Compound, Space group, Method, Remark, E_f [eV per atom]
yavapaiite-type BaGeP2O8, -, DFT-LDA, -, -2.63
LaBi2O4Se, P4/mmm, r2SCAN meta-GGA, -, -1.85
ordered SnS1.5Se0.5, No. 31, DFT-LDA, doubtful: it includes the strain energy of another functional's geometry, -0.47
WTi3C4, No. 25, r2SCAN meta-GGA, -, -0.24
ScZrPd, Cmcm, r2SCAN meta-GGA, -, -0.53
NiAuAg3In, P-6m2, HSE06 hybrid DFT, doubtful: it includes the strain energy of another functional's geometry, 0.02
Na5ICl4, R-3m, r2SCAN meta-GGA, -, -1.95
MgSc2InN, No. 123, MACE-MPA-0 (machine-learned potential), -, -0.93
KHgICl2, No. 11, r2SCAN+rVV10, -, -1.23
Ba2ReH7, No. 8, RPA@r2SCAN, doubtful: it includes the strain energy of another functional's geometry, -0.42
K3Sc2SbTe6, No. 12, r2SCAN+rVV10, -, -1.20
Cu2GaCl6, No. 12, r2SCAN+U+rVV10, -, -0.97
TiPdSn, No. 194, r2SCAN meta-GGA, -, -0.54
PrMo2SbO9, No. 15, r2SCAN meta-GGA, -, -2.37
Li2ThSnBr8, No. 2, r2SCAN+rVV10, -, -1.55
Ca2AgAu7, No. 115, r2SCAN meta-GGA, -, -0.45